First-principles data

D019 Co3Mo (No. 194) | PET-OMat-S (machine-learned potential) | unit cell volume (Z = 2) 91.49 Å³
NiCl3 (P-1) | r2SCAN+U+rVV10 | unit cell volume 167.3 Å³ | number of atoms in the cell 8
LaLuS2 (P4/mmm) | HISS | unit cell volume (4 atoms) 90.01 Å³
HfAuSn (No. 216) | LDA | unit cell volume (Z = 4) 258.4 Å³
Sm2CoZn4Sn (No. 63) | PBE | unit cell volume (Z = 4) 640.0 Å³
HfTaPt2Si2 (No. 31) | vdW-DF3-opt1 | unit cell volume (Z = 2) 185.3 Å³
PtVGeSi (No. 6) | PBE | unit cell volume 123.1 Å³ | number of atoms in the cell 8
Ni5SiP (No. 123) | LDA | unit cell volume (7 atoms) 74.29 Å³
SrTc2P2 (No. 139) | r2SCAN | unit cell volume (Z = 2) 187.2 Å³
YRu3B2 (No. 191) | PBEsol | unit cell volume (Z = 1) 77.13 Å³
Co3Ni (No. 223) | r2SCAN | unit cell volume 86.72 Å³ | number of formula units Z 2
In2NAs (No. 160) | SevenNet-l3i5 (machine-learned potential) | unit cell volume (hexagonal axes, 12 atoms) 261.5 Å³
antiperovskite Ca3SnO (Pm-3m) | MACE-MPA-0+D3(BJ) (machine-learned potential) | unit cell volume (5 atoms) 111.2 Å³ | volume per atom 22.24 Å³
Hf3Ag (No. 223) | r2SCAN | unit cell volume (Z = 2) 164.2 Å³
ZnNbF6 (P312) | r2SCAN | unit cell volume (Z = 1) 102.1 Å³
ScAg4 (No. 87) | r2SCAN+SOC | unit cell volume 177.3 Å³ | number of formula units Z 2